DFT results

When monoclinic Sm3Co2Ge4 (samarium cobalt germanide) [C2/m] is calculated with r2SCAN meta-GGA, the average net Bader charge per Sm atom is 1.45 e, the average net Bader charge per Co atom is -0.31 e and the average net Bader charge per Ge atom is -0.93 e. When rhombohedral Ag-Ga-Al compound Ag2GaAl4 [R-3m] is calculated with r2SCAN meta-GGA, the average net Bader charge per Ag atom is -0.80 e, the average net Bader charge per Ga atom is -0.75 e and the average net Bader charge per Al atom is 0.59 e. We ran r2SCAN+rVV10 on monoclinic Cs3AlTe3 (cesium aluminum telluride) [P2_1/c] and found that its average net Bader charge per Cs atom is 0.76 e, its average net Bader charge per Al atom is 1.97 e and its average net Bader charge per Te atom is -1.42 e. When rhombohedral PbCr3B4O12 [R32] is calculated with r2SCAN+U, the average net Bader charge per Pb atom is 1.68 e, the average net Bader charge per Cr atom is 1.98 e, the average net Bader charge per B atom is 2.42 e and the average net Bader charge per O atom is -1.44 e. We ran r2SCAN+rVV10 on Cs2LaYSe4 [P2/m] and found that its average net Bader charge per Cs atom is 0.77 e, its average net Bader charge per La atom is 1.85 e, its average net Bader charge per Y atom is 1.99 e and its average net Bader charge per Se atom is -1.35 e. When trigonal GaCdIO6 [P-31c] is calculated with r2SCAN meta-GGA, the average net Bader charge per Cd atom is 1.46 e, the average net Bader charge per Ga atom is 2.03 e, the average net Bader charge per I atom is 3.64 e and the average net Bader charge per O atom is -1.19 e. We ran r2SCAN meta-GGA on Ti2Pd3 [Cmcm] and found that its average net Bader charge per Ti atom is 1.51 e and its average net Bader charge per Pd atom is -1.01 e. We ran r2SCAN meta-GGA on rhombohedral K2PbO6H6 [R-3] and found that its average net Bader charge per K atom is 0.87 e, its average net Bader charge per Pb atom is 2.17 e, its average net Bader charge per O atom is -1.24 e and its average net Bader charge per H atom is 0.59 e.